Simulation summary

With HSE06, we obtain for a strontium–strontium defect pair (SrHf–SrHf) in o-hafnium dioxide [Pca21, orthorhombic] (remark: the host may rearrange around Sr_Hf–Sr_Hf(+2); the host may rearrange around Sr_Hf(+2)) a binding energy of the complex (Fermi level at the host's own trapped hole's level, > 0 is attractive) of -0.40 eV.

With MVS, we obtain for K2NaInI4 [P2/m, monoclinic] a calculated E_g^dir of 3.346 eV.

Calculations on cubic BaF2(111) on orthorhombic La2TiO5(001) with r2SCAN+rVV10 yield a W_sep of 1.01 J m⁻², a closest atomic contact across the interface of 1.99 Å and an interface dipole (ID) of 0.0736 eV.

With revTPSS, we obtain for Mg4RhCu [I422, tetragonal] (+6.75% shear strain between [110] and [001]) a density of states within about 0.2 eV of the Fermi energy of 0.271 states/eV per atom.

With r²SCAN, we obtain for Fr2Cu2F7 [C2/m] a VB effective density of states at 300 K of 6.5e+20 cm⁻³, an energy offset ΔE to the next same-spin valence band of 0.12 eV and an absolute energy difference between the majority- and minority-spin VBMs of 0.01 eV.

Calculations on CuZr2Se4 [Fd-3m, cubic] with r²SCAN yield an imaginary part of the interband dielectric function at 3 eV of 5.7 and an imaginary part of the interband dielectric function at 5 eV of 9.0.

With PET-OMat-S (machine-learned potential), we obtain for Na2PbI4 [Cmmm, orthorhombic] an E_form of -1.14 eV/atom.

With r²SCAN, we obtain for RuIn3 [P42/mnm, tetragonal] a volumetric mass density of 8.22 g/cm3 and a cohesive energy (E_coh) of 3.62 eV/atom.

With r²SCAN, we obtain for ScFe4P2 [P42/mnm, tetragonal] a volumetric mass density of 6.00 g/cm3.

With r²SCAN, we obtain for Cr3GaN [P-4m2, tetragonal] a distance between the nearest chromium and nitrogen atoms of 1.98 Å and a distance between the nearest chromium and gallium atoms of 2.66 Å.

Calculations on AlYSn2 [I4/mmm, tetragonal] with HISS yield a calculated band gap of 0.00 eV.

With LDA, we obtain for FeCo2Al3 [I4/mmm, tetragonal] (I4/mmm order with 67% unlike pairs) a volume of 11.0 Å3/atom.

With r2SCANh, we obtain for CuScS2 [P3m1, trigonal] a total magnetic moment per atom of 0.00 μ_B/atom.

Calculations on positive charge carriers (holes) in double perovskite Ca2AlTaO6 with HSE06 with spin–orbit coupling yield a 900 K Seebeck coefficient when doped to 1e+18 carriers per cubic centimeter of 898 μV/K, a 900 K Seebeck coefficient when doped to 1e+19 carriers per cubic centimeter of 700 μV/K, a 900 K Seebeck coefficient when doped to 1e+20 carriers per cubic centimeter of 501 μV/K and a 900 K Seebeck coefficient when doped to 1e+21 carriers per cubic centimeter of 304 μV/K.

Calculations on F-43m AlAs(100) on I-42d SiO2(001), fit 2 with r2SCAN+rVV10 yield a closest atomic contact across the interface of 1.68 Å.

Calculations on ZrVO4 [I41md, tetragonal] with HSE06 yield a high-frequency dielectric constant of 5.73, a RI of 2.39, a n_max − n_min of 0.148, a below-gap reflectance of 0.169 and an α_e of 9.95 Å³ per formula unit.

Calculations on W3Mn [Pm-3n, cubic] with r²SCAN yield an ε′(633 nm) of -5.3 and an imaginary permittivity ε″ at 633 nm of 35.

Calculations on melt-quenched amorphous Si0.69B0.31O1.04N0.54 with r2SCAN+rVV10 (remark: a learned potential made the glass; the cells have voids) yield a v_L of 6.89 km/s and a transverse speed of sound of 3.90 km/s.

Calculations on SrTeO3 [R-3] with r2SCAN+rVV10 yield a density-of-states mass of conduction electrons of 6.7 mₑ, an effective density of states at the conduction band edge at 300 K of 4.3e+20 cm⁻³, an energy difference between the first and second conduction bands of 0.25 eV, an effective mass of holes of 1.4 mₑ, a density-of-states mass m_d* for holes of 1.5 mₑ and a VB effective density of states at 300 K of 4.6e+19 cm⁻³.

Calculations on Ba2Ga2Ge2P [C2/m, monoclinic] with r²SCAN yield a stiffness coefficient c44 of 24.4 GPa, a stiffness coefficient c55 of 36.6 GPa, a stiffness coefficient c66 of 36.9 GPa, a stiffness coefficient c15 of -22.0 GPa, a stiffness coefficient c25 of -2.7 GPa and a stiffness coefficient c35 of 8.8 GPa.

With r²SCAN, we obtain for tantalum diboride [I41/amd, tetragonal] an unscreened plasma energy ħω_pl of 8.9 eV, a ⟨v_F²⟩^(1/2) of 0.97 ×10⁶ m/s, an electronic density of states N(E_F) for both spin directions of 0.29 per eV per atom, an electron–phonon mass-enhancement parameter λ of 0.77, a λ_tr of 0.76 and a phonon energy at which the cumulative transport electron-phonon coupling reaches half its total of 19 meV.

With r2SCAN+rVV10, we obtain for C8H10F3N3O4 [P1, triclinic] an energy above hull (E_hull) of 197 meV per atom, a cohesive energy (E_coh) of 4.72 eV/atom and a volumetric mass density of 1.76 g/cm3.

Calculations on Hf2Ni9Ga [P4/mmm] with r²SCAN yield a Drude plasma frequency of 2.28 eV, an rms Fermi velocity ⟨v_F²⟩^(1/2) of 2.43 ×10⁵ m/s, a ρλ of 32.9 ×10⁻¹⁶ Ω m², a lowest free-carrier plasma energy of 2.04 eV, a largest intraband plasma frequency of 2.40 eV and a ρλ along the most favorable axis of 29.2 ×10⁻¹⁶ Ω m².

Calculations on InAl2C [R-3m, rhombohedral] with PBEsol yield a K_0 of 103 GPa.

With r2SCAN shifted to the HSE06 gap, we obtain for GaPaSnO6 [P-31c, trigonal] a long-wavelength refractive index of 1.99, a high-frequency dielectric constant of 3.97, an optical constant n at 589 nm of 2.03, a static electronic birefringence of 0.008, a birefringence (λ = 589 nm) of 0.007 and an Abbe's number of 39.

Calculations on HfCoRh2 [P4/mmm, tetragonal] with r²SCAN yield a 450 nm reflectance of 57 %, a 550 nm reflectance of 52 %, a 633 nm reflectance of 48 % and a 650 nm reflectance of 48 %.

With r²SCAN, we obtain for YPt3B [P4mm] a volume of 15.8 Å3/atom.

Calculations on La4Pd9Al24 [P-1, triclinic] with r²SCAN yield a g(E_F) of 0.21 per eV per atom.

With r2SCAN+U+rVV10, we obtain for MnPaBr6 [R-3, rhombohedral] an average QTAIM charge of Mn of 1.38 e, an average QTAIM charge of Pa of 2.33 e and an average QTAIM charge of Br of -0.62 e.

With r²SCAN, we obtain for Co8Ni [I4/mmm, tetragonal] an elastic stiffness coefficient c13 of 172.5 GPa, an elastic stiffness coefficient c33 of 285.4 GPa, an elastic stiffness coefficient c44 of 155.0 GPa, a largest single-site spin moment (m_max) of 1.934 Bohr magnetons, a ν_VRH of 0.287 and a longitudinal sound velocity v_l (polycrystalline) of 6.152 km/s.

With r²SCAN, we obtain for the (001) surface of Cs2Cu6S5 [I4/mmm] a surface energy σ of 0.33 J m⁻².

Calculations on CaCuSn2 [P21/m, monoclinic] with r²SCAN yield an average QTAIM charge of Ca of 1.42 e, an average QTAIM charge of Cu of -0.47 e and an average QTAIM charge of Sn of -0.48 e.